tetragonal Ni2AlFe (space group #123)
functional: GGA-PBE
volume of the conventional unit cell: 47.08 Å³
number of formula units Z: 1

orthorhombic KLiGe2 (space group #44)
functional: GGA-PBEsol
volume of the conventional unit cell: 281.2 Å³
number of formula units Z: 2

trigonal W5SiN6 (space group #156)
functional: HSE
volume of the conventional unit cell: 133.4 Å³
number of atoms in the cell: 12

tetragonal GeSc2S4 (space group #119)
functional: MACE-MPA-0 (machine-learned potential)
volume of the conventional unit cell: 292.5 Å³
number of atoms in the cell: 14
volume per atom: 20.89 Å³

Sn5Pb4Si (space group R3m)
functional: SevenNet-l3i5 (machine-learned potential)
remark: doubtful: it relaxed to a cell whose proportions differ from the given one's by over 8%
volume of the conventional unit cell (hexagonal axes): 1102 Å³
number of formula units Z: 3

hexagonal Ga2NI (space group #187)
functional: r2SCAN+rVV10
volume of the conventional unit cell (Z = 2): 171.2 Å³

SnTeSe (space group Cm)
functional: MACE-MPA-0 (machine-learned potential)
volume of the conventional unit cell (24 atoms): 745.4 Å³

Pd12Cu3Sb4 (space group P63/m)
functional: r²SCAN
volume of the conventional unit cell (38 atoms): 599.6 Å³

monoclinic UZr2N3 (space group #12)
functional: r²SCAN
volume of the conventional unit cell (Z = 4): 310.3 Å³
volume per atom: 12.93 Å³

CSi5 (space group P3m1)
functional: PET-OMAD-S (machine-learned potential)
volume of the conventional unit cell (Z = 1): 99.04 Å³

cubic YRhCuZn (space group #216)
functional: r²SCAN
volume of the conventional unit cell (16 atoms): 266.2 Å³

Al3Sb2As (space group Cmcm)
functional: r²SCAN
volume of the conventional unit cell (24 atoms): 519.5 Å³